When intermetallic MoPd8 [I4/mmm] is calculated with MACE-MPA-0 (machine-learned potential), the unit cell volume is 276.5 Å³, the number of atoms in the cell is 18 and the volume per atom is 15.36 Å³.
When ScAsTe3 [P21/m] is calculated with r2SCAN+rVV10, the cell volume is 300.7 Å³ and the number of atoms in the cell is 10.
We ran r2SCAN+D3(BJ)-ATM on RbKBr2F2 [Cmcm] and found that its unit cell volume (24 atoms) is 597.9 Å³.
When magnesium zinc cadmium arsenide (Mg4ZnCdAs4) [Cm] is calculated with r²SCAN, the volume of the conventional unit cell is 416.0 Å³ and the number of formula units Z is 2.